First-principles data

* Ba3DyRuIrO9 (space group P6_3mc): DFT-r2SCAN volume of the conventional unit cell 435.9 Å³, number of formula units Z 2, volume per atom 14.53 Å³
* Hf4CN3 (space group I4/mmm): DFT-r2SCAN volume of the conventional unit cell 187.6 Å³, number of atoms in the cell 16
* Cs4CrSiP4 (space group I222): r2SCAN+rVV10 volume of the conventional unit cell 650.8 Å³, number of atoms in the cell 20
* Sc2Zr4Ga3C3 (space group C2/c): DFT-r2SCAN volume of the conventional unit cell (Z = 4) 822.2 Å³
* InAl3N2P2 (space group P3m1): DFT-HSE06 volume of the conventional unit cell 128.5 Å³, number of formula units Z 1
* BaCaS2 (space group R-3m): N12-SX volume of the conventional unit cell (hexagonal axes) 332.8 Å³, number of formula units Z 3
* LaScHfO5 (space group C2/c): DFT-PBE volume of the conventional unit cell (32 atoms) 494.1 Å³
* LiZn2AlS4 (space group I-4): DFT-r2SCAN volume of the conventional unit cell (16 atoms) 311.8 Å³, volume per atom 19.49 Å³
* HgF2 (space group Pnma): PET-OMAD-S+D3(BJ) (machine-learned potential) volume of the conventional unit cell 151.7 Å³, number of atoms in the cell 12, volume per atom 12.64 Å³
* cubic CaTiO3 (space group Pm-3m): PET-OMATPES (a learned potential that was trained on r2SCAN), at its own relaxed structure and not DFT's volume of the conventional unit cell (5 atoms) 57.45 Å³
* CsLiO (space group Cmcm): PBE+U+D3 volume of the conventional unit cell 311.2 Å³, number of atoms in the cell 12, volume per atom 25.93 Å³
* pyrochlore La2Ti2O7: DFT-r2SCAN volume of the conventional unit cell 1133 Å³, number of atoms in the cell 88
* Na2Ti(BO3)2 (space group C2/m): DFT-r2SCAN volume of the conventional unit cell 225.5 Å³, number of formula units Z 2
* Au5Zn2Al (space group Pbam): DFT-r2SCAN volume of the conventional unit cell 260.0 Å³, number of formula units Z 2, volume per atom 16.25 Å³
* rock-salt VN (space group Fm-3m): DFT-r2SCAN volume of the conventional unit cell (Z = 4) 69.70 Å³
* PdAgN2 (space group R-3m): DFT-r2SCAN volume of the conventional unit cell (hexagonal axes, 12 atoms) 150.8 Å³
* Ga3AlSb4 (space group P3m1): DFT (LDA) volume of the conventional unit cell (8 atoms) 222.6 Å³
* CsCuS4 (space group P2_12_12_1): HSEsol volume of the conventional unit cell 620.4 Å³, number of atoms in the cell 24
* Ag24FeP7Te32 (space group P1): r2SCAN+rVV10 volume of the conventional unit cell (64 atoms) 1847 Å³
* AuGa2 (space group Ibam): DFT-r2SCAN volume of the conventional unit cell (12 atoms) 214.3 Å³, volume per atom 17.86 Å³
* Re4S2Se5Te (space group P3m1): PBE+D3(BJ) volume of the conventional unit cell 225.6 Å³, number of formula units Z 1, volume per atom 18.80 Å³
* BaSrO2 (space group P-6m2): DFT-PBEsol volume of the conventional unit cell (4 atoms) 72.87 Å³
* Cd4ZnS4Se (space group R3m): PET-MAD-S 1.6 (machine-learned potential) volume of the conventional unit cell (hexagonal axes) 744.9 Å³, number of atoms in the cell 30
* KLaTe2 (space group R-3m): HSEsol volume of the conventional unit cell (hexagonal axes, Z = 3) 455.3 Å³, volume per atom 37.94 Å³
* RbK4AuAs2 (space group R-3m): DFT-HSE06 volume of the conventional unit cell (hexagonal axes) 793.9 Å³, number of formula units Z 3
* SnBrF (space group Cmce): r2SCAN+rVV10 volume of the conventional unit cell 553.7 Å³, number of formula units Z 8, volume per atom 23.07 Å³
* Ir2TaGa (space group Fm-3m): DFT-r2SCAN volume of the conventional unit cell (16 atoms) 245.9 Å³
* AgCu5Al2 (space group Amm2): SevenNet-l3i5 (machine-learned potential) volume of the conventional unit cell (Z = 2) 212.2 Å³
* Sc3BiS6 (space group P2_1/m): DFT-r2SCAN volume of the conventional unit cell (20 atoms) 420.1 Å³
* RhCoPt2 (space group C2/m): SevenNet-l3i5 (machine-learned potential) volume of the conventional unit cell (8 atoms) 115.6 Å³
* AgVF6 (space group P312): r2SCAN+U volume of the conventional unit cell 113.8 Å³, number of formula units Z 1
* AgNiIn (space group I4mm): DFT (LDA) volume of the conventional unit cell 91.67 Å³, number of formula units Z 2, volume per atom 15.28 Å³